compound; symmetry; method; vibrational Helmholtz energy A_vib at 50 K [meV/atom]; vibrational Helmholtz energy A_vib at 100 K [meV/atom]; vibrational Helmholtz energy A_vib at 200 K [meV/atom]; vibrational Helmholtz energy A_vib at 298 K [meV/atom]; vibrational Helmholtz energy A_vib at 600 K [meV/atom]; vibrational Helmholtz energy A_vib at 1000 K [meV/atom]
Al₂PSb; P4̄m2; r2SCAN+rVV10; 46; 43; 29; 6; -104; -309
Ba₄Cu₃O₉Sn; Pm3̄n; r2SCAN; 48; 46; 33; 11; -97; -297
AgCu2SiF8; P-1; r2SCAN; 54; 50; 35; 12; -98; -300
Ba2ScAlSe5; Cmc21; r2SCAN+rVV10; 27; 22; -1; -36; -183; -439
CaLaNS; R3m; r2SCAN; 40; 37; 22; -2; -119; -333
AlBaGeH; P3m1; r2SCAN; 70; 67; 51; 27; -82; -280
CGa₆Nb₁₀; P3̄1m; r2SCAN; 38; 35; 20; -5; -125; -343
AgCu₃F₇; P1̄; r2SCAN; 44; 41; 25; 1; -116; -328
niggliite (PtSn); -; r2SCAN; 21; 14; -12; -50; -211; -484
Al₂MgS₂Se₂; R3̄m; r2SCAN+rVV10; 44; 41; 27; 4; -109; -316